DFT results

hexagonal Ni₃Pb (space group P6₃/mmc) by r²SCAN => cell volume V 106.7 Å³, number of atoms in the cell 8
orthorhombic BaSr₅ZrO₈ (space group Immm) by rigid-ion Morse (force field) => unit cell volume 548.1 Å³, number of formula units Z 2
hexagonal Ru₅Cu (space group P6̄m2) by r2SCAN+rVV10 => unit cell volume 79.20 Å³, number of formula units Z 1
MgGe2As2S2 (space group R-3m) by r2SCAN+rVV10 => unit-cell volume (hexagonal axes) 470.4 Å³, number of atoms in the cell 21, volume per atom 22.40 Å³